DFT results

## NaCl-type barium sulphide, (001)-plane biaxial strain: -0.5%
DFT (PBEsol) results
remark: doubtful
conduction-band effective mass: 0.42 m_e

## triclinic AsO8PSb2 (#2)
DFT (r2SCAN) results
D_calc: 4.51 g/cm^3
energy above the convex hull of competing phases: 14 meV/atom
cohesion energy: 4.54 eV atom⁻¹